{"compound": "CuAu14In", "space_group": "Amm2", "method": "r2SCAN", "Bader partial charge averaged over Cu sites [e]": 0.34, "Bader partial charge averaged over Au sites [e]": -0.09, "Bader partial charge averaged over In sites [e]": 0.89}
{"compound": "Cu3InTiTe4", "space_group": "P21/m", "method": "r²SCAN+rVV10", "Bader partial charge averaged over Cu sites [e]": 0.14, "Bader partial charge averaged over In sites [e]": 0.62, "Bader partial charge averaged over Ti sites [e]": 1.44, "Bader partial charge averaged over Te sites [e]": -0.62}
{"compound": "SrMnPu₂N₄", "space_group": "Cmcm", "method": "r2SCAN", "Bader partial charge averaged over Sr sites [e]": 1.48, "Bader partial charge averaged over Mn sites [e]": 1.19, "Bader partial charge averaged over Pu sites [e]": 1.95, "Bader partial charge averaged over N sites [e]": -1.64}
{"compound": "Ba₁₂P₆N", "space_group": "R3̄", "method": "r²SCAN+rVV10", "Bader partial charge averaged over Ba sites [e]": 1.17, "Bader partial charge averaged over P sites [e]": -2.00, "Bader partial charge averaged over N sites [e]": -1.91}
{"compound": "CsZn₂CrI₈", "space_group": "R3̄", "method": "r²SCAN+U+rVV10", "Bader partial charge averaged over Cs sites [e]": 0.85, "Bader partial charge averaged over Zn sites [e]": 0.80, "Bader partial charge averaged over Cr sites [e]": 1.26, "Bader partial charge averaged over I sites [e]": -0.46}
{"compound": "BaMn4Se8", "space_group": "R-3m", "method": "r²SCAN+rVV10", "Bader partial charge averaged over Ba sites [e]": 1.51, "Bader partial charge averaged over Mn sites [e]": 1.19, "Bader partial charge averaged over Se sites [e]": -0.79}
{"compound": "Ta₄Nb₄Pd", "space_group": "I4/mmm", "method": "r2SCAN", "Bader partial charge averaged over Ta sites [e]": 0.18, "Bader partial charge averaged over Nb sites [e]": 0.16, "Bader partial charge averaged over Pd sites [e]": -1.34}
{"compound": "Ce5YN6", "space_group": "C2/m", "method": "r2SCAN", "Bader partial charge averaged over Ce sites [e]": 1.77, "Bader partial charge averaged over Y sites [e]": 1.91, "Bader partial charge averaged over N sites [e]": -1.79}
{"compound": "Ba2Pd3PtGa4", "space_group": "P-4m2", "method": "r2SCAN", "Bader partial charge averaged over Ba sites [e]": 1.27, "Bader partial charge averaged over Pd sites [e]": -0.83, "Bader partial charge averaged over Pt sites [e]": -1.08, "Bader partial charge averaged over Ga sites [e]": 0.25}
{"compound": "Na₃HBrCl", "space_group": "P2₁/m", "method": "r²SCAN+rVV10", "Bader partial charge averaged over Na sites [e]": 0.86, "Bader partial charge averaged over H sites [e]": -0.80, "Bader partial charge averaged over Br sites [e]": -0.89, "Bader partial charge averaged over Cl sites [e]": -0.90}
{"compound": "Er₂Ni₂Al", "space_group": "Immm", "method": "r2SCAN", "Bader partial charge averaged over Er sites [e]": 1.39, "Bader partial charge averaged over Ni sites [e]": -1.61, "Bader partial charge averaged over Al sites [e]": 0.43}
{"compound": "RbMgVI₆", "space_group": "C2", "method": "r²SCAN+U+rVV10", "Bader partial charge averaged over Rb sites [e]": 0.84, "Bader partial charge averaged over Mg sites [e]": 1.68, "Bader partial charge averaged over V sites [e]": 1.46, "Bader partial charge averaged over I sites [e]": -0.66}
{"compound": "Sr₂Pd₄CuAs₃", "space_group": "P4̄m2", "method": "r2SCAN", "Bader partial charge averaged over Sr sites [e]": 1.43, "Bader partial charge averaged over Pd sites [e]": -0.43, "Bader partial charge averaged over Cu sites [e]": 0.05, "Bader partial charge averaged over As sites [e]": -0.40}
{"compound": "Sc₂PdGa₃", "space_group": "Fmmm", "method": "r2SCAN", "Bader partial charge averaged over Sc sites [e]": 1.54, "Bader partial charge averaged over Pd sites [e]": -1.30, "Bader partial charge averaged over Ga sites [e]": -0.59}
{"compound": "NaSbSe₂", "space_group": "C2/c", "method": "r²SCAN+rVV10", "Bader partial charge averaged over Na sites [e]": 0.85, "Bader partial charge averaged over Sb sites [e]": 0.99, "Bader partial charge averaged over Se sites [e]": -0.92}
{"compound": "SrSn₃Cl₈", "space_group": "Pm3̄m", "method": "r²SCAN+rVV10", "Bader partial charge averaged over Sr sites [e]": 1.64, "Bader partial charge averaged over Sn sites [e]": 1.40, "Bader partial charge averaged over Cl sites [e]": -0.73}
{"compound": "Mo₂CrRh₉", "space_group": "P4/mmm", "method": "r2SCAN", "Bader partial charge averaged over Mo sites [e]": 1.05, "Bader partial charge averaged over Cr sites [e]": 0.99, "Bader partial charge averaged over Rh sites [e]": -0.34}
{"compound": "VWRh₂", "space_group": "P4/mmm", "method": "r2SCAN", "Bader partial charge averaged over V sites [e]": 1.09, "Bader partial charge averaged over W sites [e]": 0.56, "Bader partial charge averaged over Rh sites [e]": -0.82}
{"compound": "LiCl₃", "space_group": "P2₁/m", "method": "r²SCAN+rVV10", "Bader partial charge averaged over Li sites [e]": 0.91, "Bader partial charge averaged over Cl sites [e]": -0.30}
{"compound": "K₃ScPu₂S₆", "space_group": "C2/m", "method": "r²SCAN+rVV10", "Bader partial charge averaged over K sites [e]": 0.80, "Bader partial charge averaged over Sc sites [e]": 1.89, "Bader partial charge averaged over Pu sites [e]": 1.82, "Bader partial charge averaged over S sites [e]": -1.32}
{"compound": "RuBrCl₆", "space_group": "C2/c", "method": "r²SCAN+rVV10", "Bader partial charge averaged over Ru sites [e]": 1.52, "Bader partial charge averaged over Br sites [e]": 0.26, "Bader partial charge averaged over Cl sites [e]": -0.30}
{"compound": "Y₂IrAu₃Al₄", "space_group": "P4̄m2", "method": "r2SCAN", "Bader partial charge averaged over Y sites [e]": 1.79, "Bader partial charge averaged over Ir sites [e]": -2.32, "Bader partial charge averaged over Au sites [e]": -2.77, "Bader partial charge averaged over Al sites [e]": 1.76}
{"compound": "MnV₄O₁₂", "space_group": "C2", "method": "r²SCAN+U", "Bader partial charge averaged over Mn sites [e]": 2.11, "Bader partial charge averaged over V sites [e]": 2.31, "Bader partial charge averaged over O sites [e]": -0.95}
{"compound": "C₁₄H₂₀Co₃N₂₂O₁₀", "space_group": "P1̄", "method": "r²SCAN+rVV10", "Bader partial charge averaged over Co sites [e]": 1.40, "Bader partial charge averaged over C sites [e]": 0.98, "Bader partial charge averaged over O sites [e]": -1.25, "Bader partial charge averaged over N sites [e]": -0.40, "Bader partial charge averaged over H sites [e]": 0.17}
{"compound": "frohbergite (iron ditelluride)", "method": "r2SCAN", "Bader partial charge averaged over Fe sites [e]": 0.27, "Bader partial charge averaged over Te sites [e]": -0.14}
{"compound": "La2TaVN5", "space_group": "P21", "method": "r2SCAN", "Bader partial charge averaged over La sites [e]": 1.90, "Bader partial charge averaged over Ta sites [e]": 2.38, "Bader partial charge averaged over V sites [e]": 1.84, "Bader partial charge averaged over N sites [e]": -1.60}
{"compound": "RbTaBr₆", "space_group": "F4̄3m", "method": "r²SCAN+rVV10", "Bader partial charge averaged over Rb sites [e]": 0.88, "Bader partial charge averaged over Ta sites [e]": 2.33, "Bader partial charge averaged over Br sites [e]": -0.53}
{"compound": "Tl₃Pu₃HfTe₈", "space_group": "R3̄m", "method": "r²SCAN+rVV10", "Bader partial charge averaged over Tl sites [e]": 0.50, "Bader partial charge averaged over Pu sites [e]": 1.57, "Bader partial charge averaged over Hf sites [e]": 1.88, "Bader partial charge averaged over Te sites [e]": -1.01}
{"compound": "PbC2O4", "space_group": "P-1", "method": "r²SCAN+rVV10", "Bader partial charge averaged over Pb sites [e]": 1.52, "Bader partial charge averaged over C sites [e]": 1.75, "Bader partial charge averaged over O sites [e]": -1.25}
{"compound": "La₄AuBr₅", "space_group": "C2/m", "method": "r²SCAN+rVV10", "Bader partial charge averaged over La sites [e]": 1.57, "Bader partial charge averaged over Au sites [e]": -2.31, "Bader partial charge averaged over Br sites [e]": -0.80}
{"compound": "Hf₃TaZn₂", "space_group": "P4/mmm", "method": "r2SCAN", "Bader partial charge averaged over Hf sites [e]": 1.01, "Bader partial charge averaged over Ta sites [e]": -0.85, "Bader partial charge averaged over Zn sites [e]": -1.10}
{"compound": "C₁₃H₈ClNO₃", "space_group": "P1̄", "method": "r²SCAN+rVV10", "Bader partial charge averaged over C sites [e]": 0.11, "Bader partial charge averaged over H sites [e]": 0.07, "Bader partial charge averaged over O sites [e]": -0.70, "Bader partial charge averaged over N sites [e]": 0.36, "Bader partial charge averaged over Cl sites [e]": -0.22}